Computed values

[r²SCAN] orthorhombic Cu4 Mn1 Pt5 (Pmma): absolute value of the spin moment μ_S at the Mn site (SOC included) = 3.96 μ_B
[r²SCAN] RhPdPt2 (P4/mmm): absolute value of the spin moment μ_S at the Rh site (SOC included) = 0.64 μ_B, absolute value of the spin moment μ_S at the Pd site (SOC included) = 0.37 μ_B, absolute value of the spin moment μ_S at the Pt site (SOC included) = 0.26 μ_B, net μ_spin (SOC) = 1.48 μB per formula unit
[r2SCAN+U] Cs2Ni3PuF12 (C2/m): absolute value of the spin moment μ_S at the Ni site (SOC included) = 1.74 μ_B, absolute value of the spin moment μ_S at the Pu site (SOC included) = 3.37 μ_B, net μ_spin (SOC) = 1.86 μB per formula unit
[r²SCAN] monoclinic Am1 Bi1 O6 Ra2 (C2/m): absolute value of the spin moment μ_S at the Am site (SOC included) = 4.01 μ_B
[r²SCAN] cubic Co1 Cu1 Pt6 (Fm-3m): absolute value of the spin moment μ_S at the Co site (SOC included) = 2.27 μ_B, absolute value of the spin moment μ_S at the Pt site (SOC included) = 0.19 μ_B, net μ_spin (SOC) = 3.17 μB per formula unit
[r²SCAN] Hf2VFeAl2 (Amm2): absolute value of the spin moment μ_S at the V site (SOC included) = 1.08 μ_B, net μ_spin (SOC) = 1.62 μB per formula unit
[r2SCAN+rVV10] orthorhombic Co1 Pa1 Se3 Tl1 (Cmcm): absolute value of the spin moment μ_S at the Co site (SOC included) = 1.81 μ_B, absolute value of the spin moment μ_S at the Pa site (SOC included) = 0.59 μ_B, net μ_spin (SOC) = 1.03 μB per formula unit
[r²SCAN] U2Nb3Ge4 (Pnma): absolute value of the spin moment μ_S at the U site (SOC included) = 2.02 μ_B
[r2SCAN+U] orthorhombic Ag1 Cl6 Cs1 Np1 (Imma): absolute value of the spin moment μ_S at the Np site (SOC included) = 2.72 μ_B, net μ_spin (SOC) = 2.88 μB per formula unit
[r2SCAN+rVV10] triclinic Ga2 Ni1 Te4 (P1): absolute value of the spin moment μ_S at the Ni site (SOC included) = 1.11 μ_B
[r2SCAN+rVV10] CuSnH2F8 (P-1): absolute value of the spin moment μ_S at the Cu site (SOC included) = 0.78 μ_B, net μ_spin (SOC) = 1.00 μB per formula unit
[r²SCAN] orthorhombic Pt1 Y3 (Cmcm): absolute value of the spin moment μ_S at the Y site (SOC included) = 0.14 μ_B, net μ_spin (SOC) = 1.33 μB per formula unit
[r²SCAN] monoclinic Li1 Mn1 O6 Os1 (C2): absolute value of the spin moment μ_S at the Mn site (SOC included) = 2.42 μ_B, absolute value of the spin moment μ_S at the Os site (SOC included) = 0.37 μ_B
[r2SCAN+U] tetragonal Ac1 F8 Li2 Np1 (I-4): absolute value of the spin moment μ_S at the Np site (SOC included) = 3.38 μ_B, net μ_spin (SOC) = 3.88 μB per formula unit
[r2SCAN+U] rhombohedral Au1 Cr1 F6 (R-3): absolute value of the spin moment μ_S at the Au site (SOC included) = 0.94 μ_B, absolute value of the spin moment μ_S at the Cr site (SOC included) = 2.25 μ_B, net μ_spin (SOC) = 1.07 μB per formula unit
[r2SCAN+U] rhombohedral Co1 Fe3 O24 P6 Sb2 (R3): absolute value of the spin moment μ_S at the Co site (SOC included) = 2.96 μ_B, net μ_spin (SOC) = 1.00 μB per formula unit